Calculated properties

DFT-PBEsol predicts that tetragonal ZnMgS<sub>2</sub> (I-42d) (ε_[110] = +1%, uniaxial) has a strain energy of 0.412 meV/atom and a uniaxial stress σ (positive in tension) of 0.632 GPa.
DFT-r2SCAN predicts that a (100)-oriented orthorhombic Zr<sub>2</sub>LaF<sub>11</sub> surface (Ibam) (terminated by 2 F, with ZrF beneath, from the bulk band edges) has a surface ionization energy of 10.33 eV.
r2SCAN+U predicts that monoclinic BaCo<sub>2</sub>P<sub>2</sub>O<sub>8</sub> (P2<sub>1</sub>/c) has a vibrational free energy at 50 K of 81 meV/atom, a vibrational free energy at 100 K of 79 meV/atom, a vibrational free energy at 200 K of 68 meV/atom, a vibrational free energy at 298 K of 50 meV/atom, a vibrational free energy at 600 K of -38 meV/atom and a vibrational free energy at 1000 K of -207 meV/atom.
HSE06+SOC gives SrCaMgAs2 (Cmc21) an intrinsic a-axis thermopower at 900 K of -730 μV/K, a thermopower S (undoped, b direction, 900 K) of -145 μV/K and a Seebeck tensor component S<sub>cc</sub> at 900 K without doping of 444 μV/K.
r2SCAN+rVV10 gives C24H34CoN2O10 (P-1) a Co quadrupolar coupling magnitude of 123 MHz and a highest NQR transition frequency for Co of 25.0 MHz.
PET-OMat-S (machine-learned potential) predicts that Si substituting for Ga (next to 4 Sb) in Ga5PSb4 (I-4) (1 in 20) has an energy of substitution of 0.86 eV.
r2SCAN+rVV10 shifted to the HSE06 gap predicts that Rb2PbHg2Se4 (C2/m) has a long-wavelength refractive index of 2.64, an electronic contribution to the dielectric constant of 6.94, a RI at 589 nm of 3.20, a birefringence in the long-wavelength limit of 0.166, a birefringence at a wavelength of 589 nm of 0.350 and a direct-transition absorption onset at α = 1 × 10⁴ cm⁻¹ of 2.09 eV.
DFT-r2SCAN predicts that monoclinic Zn<sub>9</sub>Cu<sub>3</sub>Zr (C2/m) has an interband imaginary permittivity ε″ at 0.5 eV of 92, an interband imaginary permittivity ε″ at 0.75 eV of 62, an interband imaginary permittivity ε″ at 1 eV of 44, an interband imaginary permittivity ε″ at 1.25 eV of 32, an interband imaginary permittivity ε″ at 1.5 eV of 25 and an interband imaginary permittivity ε″ at 2 eV of 15.